Computed values

## rhombohedral InZr2S (R3m, No. 160)
PBEsol results
Debye temperature from elastic constants: 346.5 K

## tetragonal Au3Ta (I4/mmm, No. 139)
PBEsol results
Debye temperature from elastic constants: 227.0 K

## TaWNiAl5 (Pmm2)
r2SCAN results
Debye temperature from elastic constants: 476.1 K

## MgSc2GeN4 (I-42m)
PBEsol results
Debye temperature from elastic constants: 508.1 K

## monoclinic InAlSc2O6 (P21/c, No. 14)
SevenNet-0+D3(BJ) (machine-learned potential) results
Debye temperature from elastic constants: 608.3 K

## hexagonal ZnCaSi (P-6m2, No. 187)
PBEsol results
Debye temperature from elastic constants: 405.9 K

## Pd3Se2 (Cmcm)
PBEsol results
Debye temperature from elastic constants: 250.6 K

## orthorhombic Nb3TiP4 (Pmm2, No. 25)
r2SCAN results
Debye temperature from elastic constants: 514.9 K

## triclinic GaNi4V (P-1, No. 2)
r2SCAN results
Debye temperature from elastic constants: 439.6 K

## monoclinic SnAl7Ir2Ba2 (P2/m, No. 10)
PBEsol results
Debye temperature from elastic constants: 296.1 K

## Ga2ZnSnN4 (Pm)
PBEsol results
Debye temperature from elastic constants: 516.2 K

## TaWN (P3m1)
PBEsol results
Debye temperature from elastic constants: 358.0 K